compound  space group  method  result
Rb3TlBi4Se8  #166  r²SCAN+rVV10  cell volume V (hexagonal axes) 1497 Å³; number of atoms in the cell 48
ordered MgS0.5Se0.25Te0.25  #156  GGA-PBEsol  unit cell volume 206.7 Å³; number of atoms in the cell 8; volume per atom 25.84 Å³
AgSbSe  #31  r²SCAN  cell volume (Z = 2) 151.6 Å³
ZnBeS2  #160  r²SCAN+rVV10  unit-cell volume (hexagonal axes, Z = 6) 405.1 Å³
gallium vanadate  #12  r²SCAN  volume of the unit cell (Z = 4) 271.4 Å³
bismuth selenide  #62  DFT-LDA  unit cell volume (20 atoms) 528.9 Å³
Ag3CdHg2P3S12  #5  HSE  unit-cell volume 1043 Å³; number of atoms in the cell 42
TlBa2F5  R3m  r²SCAN+rVV10  unit-cell volume (hexagonal axes, 72 atoms) 1520 Å³
FeB-type zirconium monosilicide  -  GGA-PBE  unit cell volume (Z = 4) 142.0 Å³
InGaBSb3  #156  PET-OMAD-S (machine-learned potential)  volume of the unit cell 158.7 Å³; number of atoms in the cell 6
MoCo2Al  #225  GGA-PBEsol  unit cell volume 196.7 Å³; number of atoms in the cell 16
Pt5NiGeSi2  #119  PET-OMat-S (machine-learned potential)  unit cell volume 283.5 Å³; number of atoms in the cell 18